Simulation summary

formula, symmetry, theory, result
FeWB, P-62m, r²SCAN, field gradient Vzz (W) 10.9 ×10²¹ V/m²; field gradient's asymmetry (W) 0.07; field gradient Vzz (Fe) 2.26 ×10²¹ V/m²; field gradient's asymmetry (Fe) 0.58
CrNaCs2H6, P-3m1, r²SCAN, field gradient Vzz (Cs) 8.17 ×10²¹ V/m²; field gradient's asymmetry (Cs) 0.00; quadrupole coupling size (Cs) 0.678 MHz; highest NQR line (Cs) 0.145 MHz; field gradient Vzz (Na) -2.35 ×10²¹ V/m²; field gradient's asymmetry (Na) 0.00
SnVTiC, P-3m1, r²SCAN, field gradient Vzz (Ti) 2.38 ×10²¹ V/m²; field gradient's asymmetry (Ti) 0.00; quadrupole coupling size (Ti) 14.2 MHz; highest NQR line (Ti) 3.04 MHz; field gradient Vzz (V) 1.48 ×10²¹ V/m²; field gradient's asymmetry (V) 0.00
Na2ZnMn2O6, C2/m, r2SCAN+U, field gradient Vzz (Na) -1.34 ×10²¹ V/m²; field gradient's asymmetry (Na) 0.24; quadrupole coupling size (Na) 3.38 MHz; highest NQR line (Na) 1.71 MHz; field gradient Vzz (Zn) 3.94 ×10²¹ V/m²; field gradient's asymmetry (Zn) 0.65
Zn2Au5Sr5, C2/m, r²SCAN, field gradient Vzz (Zn) 6.17 ×10²¹ V/m²; field gradient's asymmetry (Zn) 0.01; quadrupole coupling size (Zn) 18.2 MHz; highest NQR line (Zn) 5.46 MHz
Mg2SeO3F2, Pnma, r²SCAN, field gradient Vzz (F) -3.73 ×10²¹ V/m²; field gradient's asymmetry (F) 0.41
Rh2Ca2Ge, C2/c, r²SCAN, field gradient Vzz (Ge) -9.08 ×10²¹ V/m²; field gradient's asymmetry (Ge) 0.54; quadrupole coupling size (Ge) 43.0 MHz; highest NQR line (Ge) 7.00 MHz
BaCoRuO6, P312, r2SCAN+U, field gradient Vzz (Ba) -5.86 ×10²¹ V/m²; field gradient's asymmetry (Ba) 0.00; quadrupole coupling size (Ba) 33.4 MHz; highest NQR line (Ba) 16.7 MHz; field gradient Vzz (Co) 1.25 ×10²¹ V/m²; field gradient's asymmetry (Co) 0.00
Cu2RhNi, C2/m, r²SCAN, field gradient Vzz (Cu) -0.65 ×10²¹ V/m²; field gradient's asymmetry (Cu) 0.95; quadrupole coupling size (Cu) 3.48 MHz; highest NQR line (Cu) 1.98 MHz
La2AgIn8, P4/mmm, r²SCAN, field gradient Vzz (La) 0.00 ×10²¹ V/m²; field gradient Vzz (Ag) -0.55 ×10²¹ V/m²; field gradient's asymmetry (Ag) 0.00
BaCo2As2O8, P-1, r2SCAN+U, field gradient Vzz (Ba) 8.47 ×10²¹ V/m²; field gradient's asymmetry (Ba) 0.87; quadrupole coupling size (Ba) 48.4 MHz; highest NQR line (Ba) 27.0 MHz; field gradient Vzz (Co) -5.34 ×10²¹ V/m²; field gradient's asymmetry (Co) 0.29
PtLa4N2Te2, C2/m, r2SCAN+rVV10, field gradient Vzz (N) -1.49 ×10²¹ V/m²; field gradient's asymmetry (N) 0.84; quadrupole coupling size (N) 0.735 MHz; highest NQR line (N) 0.705 MHz; field gradient Vzz (Te) 3.85 ×10²¹ V/m²; field gradient's asymmetry (Te) 0.13
Al2Cs3H9, P6_3/mmc, r²SCAN, field gradient Vzz (Al) 1.12 ×10²¹ V/m²; field gradient's asymmetry (Al) 0.00; quadrupole coupling size (Al) 3.96 MHz; highest NQR line (Al) 1.19 MHz
WHf2Si2, P4/mbm, r²SCAN, field gradient Vzz (Si) 1.93 ×10²¹ V/m²; field gradient's asymmetry (Si) 0.26
HfY2Tl2Se6, C2/m, r2SCAN+rVV10, field gradient Vzz (Tl) -7.10 ×10²¹ V/m²; field gradient's asymmetry (Tl) 0.04; field gradient Vzz (Y) 0.74 ×10²¹ V/m²; field gradient's asymmetry (Y) 0.25; field gradient Vzz (Hf) -2.78 ×10²¹ V/m²; field gradient's asymmetry (Hf) 0.49
LiSnCO7P, P2_1/m, r²SCAN, field gradient Vzz (C) 2.62 ×10²¹ V/m²; field gradient's asymmetry (C) 0.72; field gradient Vzz (P) -0.38 ×10²¹ V/m²; field gradient's asymmetry (P) 0.97
Zn2RhY2, C2/c, r²SCAN, field gradient Vzz (Y) 5.13 ×10²¹ V/m²; field gradient's asymmetry (Y) 0.98; field gradient Vzz (Rh) -4.11 ×10²¹ V/m²; field gradient's asymmetry (Rh) 0.02; field gradient Vzz (Zn) 4.32 ×10²¹ V/m²; field gradient's asymmetry (Zn) 0.83
Al4GaCuSe8, P-42m, r²SCAN, field gradient Vzz (Cu) -1.78 ×10²¹ V/m²; field gradient's asymmetry (Cu) 0.00; quadrupole coupling size (Cu) 9.49 MHz; highest NQR line (Cu) 4.75 MHz; field gradient Vzz (Ga) -0.60 ×10²¹ V/m²; field gradient's asymmetry (Ga) 0.00
AgSrPoF, P4/nmm, r²SCAN, field gradient Vzz (Po) 33.3 ×10²¹ V/m²; field gradient's asymmetry (Po) 0.00; field gradient Vzz (F) -1.01 ×10²¹ V/m²; field gradient's asymmetry (F) 0.00
V2Sc2Ge2N, I4/mmm, r²SCAN, field gradient Vzz (N) 0.89 ×10²¹ V/m²; field gradient's asymmetry (N) 0.22; quadrupole coupling size (N) 0.440 MHz; highest NQR line (N) 0.353 MHz
Ta2BaSe6, P-31m, r2SCAN+rVV10, field gradient Vzz (Ba) -0.42 ×10²¹ V/m²; field gradient's asymmetry (Ba) 0.00; quadrupole coupling size (Ba) 2.38 MHz; highest NQR line (Ba) 1.19 MHz; field gradient Vzz (Ta) -12.3 ×10²¹ V/m²; field gradient's asymmetry (Ta) 0.00
K2NaScBr6, P21/c, r2SCAN+rVV10, field gradient Vzz (K) -0.66 ×10²¹ V/m²; field gradient's asymmetry (K) 0.13; quadrupole coupling size (K) 0.969 MHz; highest NQR line (K) 0.486 MHz; field gradient Vzz (Na) 0.154 ×10²¹ V/m²; field gradient's asymmetry (Na) 0.80
RbK2AlP2, Ibam, r2SCAN+rVV10, field gradient Vzz (Rb) -11.9 ×10²¹ V/m²; field gradient's asymmetry (Rb) 0.04; quadrupole coupling size (Rb) 38.4 MHz; highest NQR line (Rb) 19.2 MHz; field gradient Vzz (K) -3.38 ×10²¹ V/m²; field gradient's asymmetry (K) 0.67
AlPdGd, Pnma, r²SCAN, field gradient Vzz (Gd) 10.8 ×10²¹ V/m²; field gradient's asymmetry (Gd) 0.03; quadrupole coupling size (Gd) 331 MHz; highest NQR line (Gd) 165 MHz; field gradient Vzz (Pd) 14.4 ×10²¹ V/m²; field gradient's asymmetry (Pd) 0.27
HoMn6Ge6, P6/mmm, r²SCAN, field gradient Vzz (Mn) -4.27 ×10²¹ V/m²; field gradient's asymmetry (Mn) 0.72; quadrupole coupling size (Mn) 34.1 MHz; highest NQR line (Mn) 9.44 MHz
MnLi7N4, P4_2/nmc, r²SCAN, field gradient Vzz (Mn) 2.07 ×10²¹ V/m²; field gradient's asymmetry (Mn) 0.07; quadrupole coupling size (Mn) 16.5 MHz; highest NQR line (Mn) 4.95 MHz; field gradient Vzz (N) 2.60 ×10²¹ V/m²; field gradient's asymmetry (N) 0.52
MoBaTlF6, P-31c, r2SCAN+U, field gradient Vzz (Mo) 3.59 ×10²¹ V/m²; field gradient's asymmetry (Mo) 0.00; quadrupole coupling size (Mo) 1.91 MHz; highest NQR line (Mo) 0.573 MHz; field gradient Vzz (F) 6.93 ×10²¹ V/m²; field gradient's asymmetry (F) 0.27
NpLaCaO6, P-31c, r²SCAN, field gradient Vzz (Ca) 2.81 ×10²¹ V/m²; field gradient's asymmetry (Ca) 0.00; quadrupole coupling size (Ca) 2.77 MHz; highest NQR line (Ca) 0.595 MHz; field gradient Vzz (La) 5.17 ×10²¹ V/m²; field gradient's asymmetry (La) 0.00
Rh2Sr13, P-1, r²SCAN, field gradient Vzz (Rh) -1.09 ×10²¹ V/m²; field gradient's asymmetry (Rh) 0.15
Ba5(PO4)3Cl, P63/m, r²SCAN, field gradient Vzz (P) 0.58 ×10²¹ V/m²; field gradient's asymmetry (P) 0.13; field gradient Vzz (Cl) 2.66 ×10²¹ V/m²; field gradient's asymmetry (Cl) 0.00; quadrupole coupling size (Cl) 5.26 MHz; highest NQR line (Cl) 2.63 MHz
Ag8SiTe6, Pmn2_1, r2SCAN+rVV10, field gradient Vzz (Si) 0.41 ×10²¹ V/m²; field gradient's asymmetry (Si) 0.88
Sr2Sn(Se4)(OH)6·6H2O, P-1, r2SCAN+rVV10, field gradient Vzz (Sr) 3.12 ×10²¹ V/m²; field gradient's asymmetry (Sr) 0.79; quadrupole coupling size (Sr) 23.0 MHz; highest NQR line (Sr) 3.64 MHz; field gradient Vzz (Sn) -3.19 ×10²¹ V/m²; field gradient's asymmetry (Sn) 0.75